Crystal & Space group & Theory & Remark & Result \\
\hline
InYN$_{2}$ & P3m1 & DFT-LDA & - & unit-cell volume 64.35 Å³; number of formula units Z 1; volume per atom 16.09 Å³ \\
NiCoTa & Cmcm & HSE & - & unit-cell volume (Z = 4) 151.8 Å³ \\
Sn$_{2}$NiPd$_{2}$Au & P3m1 & AM05 & - & unit-cell volume 96.94 Å³; number of formula units Z 1; volume per atom 16.16 Å³ \\
PbBi2Se4 & C2/m & GFN1-xTB (tight binding) & - & unit-cell volume (14 atoms) 361.3 Å³ \\
Th3P4-type Nd$_{3}$Te$_{4}$ & - & B3LYP & - & unit-cell volume 1080 Å³; number of atoms in the cell 28 \\
AlTaGe & I4mm & GGA-PBEsol & - & unit-cell volume (6 atoms) 96.40 Å³ \\
NaMgSb & F-43m & DFT-LDA & - & unit-cell volume 319.1 Å³; number of atoms in the cell 12; volume per atom 26.59 Å³ \\
Pt$_{3}$W & Pm$\bar{3}$m & HSE & - & unit-cell volume 60.70 Å³; number of formula units Z 1 \\
ZrCaP$_{2}$ & R$\bar{3}$m & r²SCAN & - & unit-cell volume (hexagonal axes, 12 atoms) 256.1 Å³ \\
yttrium bromide & P6$_{3}$/m & MACE-MPA-0 (machine-learned potential) & doubtful: it relaxed to a cell whose proportions differ from the given one's by over 8% & unit-cell volume (8 atoms) 275.6 Å³; volume per atom 34.45 Å³ \\
Zr2TaFe6 & P-3m1 & GGA-PBEsol & - & unit-cell volume (18 atoms) 241.2 Å³ \\
RuNi & R$\bar{3}$m & GGA-PBE & - & unit-cell volume (hexagonal axes, 6 atoms) 75.23 Å³; volume per atom 12.54 Å³ \\
Ga$_{2}$Al$_{2}$PBi$_{3}$ & P3m1 & r²SCAN & - & unit-cell volume 230.8 Å³; number of atoms in the cell 8 \\
fluorite-type SiO2 & Fm-3m & BKS (force field) & - & unit-cell volume 82.17 Å³; number of formula units Z 4 \\
Al$_{3}$Co$_{2}$Mo & P4/mmm & DFT-LDA & - & unit-cell volume 73.07 Å³; number of atoms in the cell 6 \\
CdGaAlS4 & I-4 & HSE & - & unit-cell volume (Z = 2) 321.6 Å³ \\
Al$_{8}$Au$_{2}$PdZnY$_{4}$ & Cm & PET-MAD-S 1.6 (machine-learned potential) & - & unit-cell volume 613.3 Å³; number of formula units Z 2; volume per atom 19.17 Å³ \\
ZrSeTe & P-6m2 & PBE+D3(BJ) & - & unit-cell volume 160.0 Å³; number of atoms in the cell 6 \\
K2AgOI & P4/mmm & HSE & - & unit-cell volume 135.3 Å³; number of atoms in the cell 5 \\
YCu3Ga4 & P4/mmm & r²SCAN & - & unit-cell volume (8 atoms) 131.0 Å³ \\
ZnSn$_{2}$O$_{3}$ & Pmmn & rVV10 & - & unit-cell volume (12 atoms) 219.2 Å³ \\
Ag$_{4}$Sr$_{4}$TeS$_{3}$Br$_{4}$ & I4mm & HSE & - & unit-cell volume 834.8 Å³; number of formula units Z 2 \\
MnKP & P4/nmm & r²SCAN+rVV10 & - & unit-cell volume (Z = 2) 133.7 Å³ \\
AuPtBa$_{2}$ & Amm2 & r²SCAN & - & unit-cell volume 252.1 Å³; number of formula units Z 2; volume per atom 31.51 Å³ \\
Ba$_{2}$N$_{6}$BrF & Pm & r²SCAN & - & unit-cell volume (Z = 1) 193.7 Å³; volume per atom 19.37 Å³ \\
Hg$_{2}$MgCdSTe$_{3}$ & Pm & GGA-PBE & - & unit-cell volume 266.4 Å³; number of formula units Z 1 \\
Sn$_{2}$S$_{3}$Se & C2/m & HSE06+D3 & - & unit-cell volume 589.3 Å³; number of formula units Z 4 \\
TiSnPb$_{2}$O$_{6}$ & Fm$\bar{3}$m & PBEsol+U & - & unit-cell volume (Z = 4) 516.6 Å³; volume per atom 12.92 Å³ \\
Mn7Ni6Ga13 & R-3m & GGA-PBE & - & unit-cell volume (hexagonal axes, 78 atoms) 1060 Å³ \\
SrAgZn2F8 & I-4 & r²SCAN & - & unit-cell volume 320.6 Å³; number of formula units Z 2 \\
In$_{3}$BiTe$_{2}$ & I4/mmm & r²SCAN+rVV10 & - & unit-cell volume (Z = 2) 357.5 Å³; volume per atom 29.79 Å³ \\
K2SbF5 & Cmcm & r²SCAN & - & unit-cell volume 541.1 Å³; number of atoms in the cell 32; volume per atom 16.91 Å³ \\